Calculations on Fe2MnGeN [I4/mcm] with vdW-DF2 (remark: not the ground state) yield a total spin moment of 0.83 μB/formula unit.
Calculations on Cl6 Cu3 K1 [C2/m, No. 12] with r2SCAN yield a total spin moment of 0.00 μB/formula unit.
Calculations on Br5 K1 Mn1 Sr1 [C2/c, No. 15] with r²SCAN+U+rVV10 yield a net moment per formula unit of 5.00 μB.
With r2SCAN, we obtain for Be1 Li6 O4 [P6₃mc, No. 186] a total magnetic moment per formula unit of 0.00 μB.